crystal	space group	functional	result
TmWC2	Pnma	r2SCAN	unit cell volume 201.3 Å³; number of formula units Z 4; volume per atom 12.58 Å³
ZrNi2Si2	Fmmm	SCAN	unit cell volume 268.1 Å³; number of formula units Z 4; volume per atom 13.40 Å³
Ga<sub>2</sub>Al<sub>4</sub>Sb<sub>3</sub>As<sub>3</sub>	P3m1, trigonal	PBEsol+D3(BJ)	unit cell volume 305.8 Å³; number of atoms in the cell 12; volume per atom 25.49 Å³
NaGaS<sub>2</sub>	C2, monoclinic	r2SCAN+rVV10	unit cell volume (64 atoms) 1360 Å³
PrCo6Ga6	Immm	PBE	unit cell volume 365.3 Å³; number of atoms in the cell 26
Mn<sub>2</sub>CrSbO<sub>6</sub>	R3, rhombohedral	r2SCAN+U	unit cell volume (hexagonal axes, Z = 3) 340.5 Å³
Mn<sub>3</sub>Pb	P4mm, tetragonal	LDA	unit cell volume (Z = 1) 55.42 Å³
ZrIrBi	F-43m, cubic	LDA	unit cell volume (Z = 4) 255.6 Å³
NaInO<sub>2</sub>	R-3m, rhombohedral	MS2	unit cell volume (hexagonal axes, 12 atoms) 148.0 Å³
Ag<sub>6</sub>Zn	R-3m, rhombohedral	r2SCAN	unit cell volume (hexagonal axes, Z = 3) 354.9 Å³
HfMoCN	R3m	MACE-MPA-0 (machine-learned potential)	unit cell volume (hexagonal axes, Z = 3) 132.3 Å³
CuBe<sub>4</sub>O<sub>5</sub>	P4<sub>2</sub>/mmc, tetragonal	r2SCAN+U	unit cell volume 151.2 Å³; number of atoms in the cell 20
Ti2Pt2AlP	R3m	PBE	unit cell volume (hexagonal axes, Z = 3) 313.7 Å³
Pd<sub>8</sub>In<sub>2</sub>Se	P4/mmm, tetragonal	SevenNet-l3i5 (machine-learned potential)	unit cell volume (11 atoms) 184.7 Å³
TiTa<sub>15</sub>	Pm-3m, cubic	r2SCAN	unit cell volume 288.0 Å³; number of atoms in the cell 16; volume per atom 18.00 Å³
CaY<sub>4</sub>Au<sub>5</sub>	P4/mmm, tetragonal	r2SCAN	unit cell volume (Z = 1) 232.1 Å³; volume per atom 23.21 Å³
LaOsI	P-3m1, trigonal	r2SCAN+rVV10	unit cell volume 189.8 Å³; number of formula units Z 2; volume per atom 31.64 Å³
SnHgSeTe	Pm, monoclinic	PBE	unit cell volume (4 atoms) 116.2 Å³
Ba2SrSeO6	Fm-3m	optB88-vdW	unit cell volume 615.1 Å³; number of formula units Z 4
PbAuInO5	P-1	r2SCAN+rVV10	unit cell volume (Z = 2) 211.0 Å³
RbScPo<sub>2</sub>	R-3m, rhombohedral	HSE06	unit cell volume (hexagonal axes, 12 atoms) 442.3 Å³; volume per atom 36.86 Å³
AlMo3O6	C2/m	r2SCAN	unit cell volume 455.6 Å³; number of formula units Z 4
NiAs-type MgS	-	vdW-DF-C09	unit cell volume (4 atoms) 71.17 Å³
baddeleyite-type TiO2	P21/c	PBE	unit cell volume (12 atoms) 119.6 Å³; volume per atom 9.968 Å³